crystal	space group	case	method	calculated band gap Eg [eV]
Au4Zn2Al	I4/mmm	+1.6% biaxial strain in the (001) plane	DFT (r2SCAN)	0.0
CrO6Rh3	R-3m, #166	-	r²SCAN+U	0.6